Calculated properties

r2SCAN+rVV10 run on Gd₃GaO₆ (110) (Cmc2₁) with a Co₂Si (100) (Pnma) overlayer finished: closest atomic contact across the interface = 1.83 angstrom, dipole potential step across the interface = 1.55 eV
r2SCAN+U run on Ti₂Fr₂O₅ [C2/m] finished: √⟨u_a²⟩ of O at 298 K = 0.102 angstrom, root-mean-square displacement of oxygen atoms along b at 298 K = 0.102 angstrom, u_rms,∥c(O, 298 K) = 0.120 angstrom
DFT-r2SCAN run on SnBiSbO₆ [P312] finished: effective mass of electrons in the (001) plane = 0.40 m_0, electron effective mass along c = 0.74 m_0
DFT-r2SCAN run on ZnNbTa₂ [P4/mmm] finished: optical reflectivity R at 450 nm = 52 %, optical reflectivity R at 550 nm = 58 %, optical reflectivity R at 633 nm = 60 %, optical reflectivity R at 650 nm = 60 %
PET-MAD-S 1.6+D3(BJ) (machine-learned potential) run on ZnCu₂SiTe₃S [Pc] finished: isotropic shear modulus μ (Hill approximation) = 27.15 GPa, E_VRH = 71.14 GPa, polycrystalline Poisson's ratio ν (Hill average) = 0.310, aggregate compressional wave velocity VP = 4.218 km s⁻¹, transverse acoustic velocity vT in polycrystalline form = 2.213 km s⁻¹, θD from elastic constants = 256.2 K
DFT-r2SCAN run on PdCa₃Ge₃ [Cmcm] finished: imaginary part of the dielectric constant due to interband transitions at 3 eV = 10, imaginary part of the dielectric constant due to interband transitions at 5 eV = 6.5
r2SCAN and r2SCAN+rVV10 run on SnGe₃Se₄ [Pm] (remark: signs depend on the cell's orientation) finished: r33^ion = 3.83 pm/V, r11^ion = 2.48 pm/V, r51^ion = 0.37 pm/V, r13^ion = 0.37 pm/V, r62^ion = 0.81 pm/V, r53^ion = 0.37 pm/V
DFT-HSE06 run on rubidium calcium carbonate fluoride (RbCa(CO₃)F) [P6̄2m] finished: calculated min. direct gap = 6.20 eV, calculated Eg (with SOC) = 6.20 eV
DFT-HSE06 run on CaLa4Te5 [I4/m] finished: calculated energy gap = 0.00 eV
r2SCAN+U run on VUSr₂O₆ [P2₁/c] finished: calculated min. direct gap = 1.50 eV, calculated Eg (with SOC) = 1.48 eV
DFT-r2SCAN run on Ga₅Yb [I4/mmm] finished: E_f = -0.35 eV atom⁻¹
DFT-r2SCAN run on InAl₃Te₄ [Pm3̄m] finished: ρ = 5.562 g/cm3, mean distance to the closest neighbouring atom = 2.976 angstrom, cell length a = 5.952 angstrom, mean interatomic distance between indium and its 6 nearest neighbouring atoms = 2.976 angstrom, mean interatomic distance between aluminum and its 6 nearest neighbouring atoms = 2.976 angstrom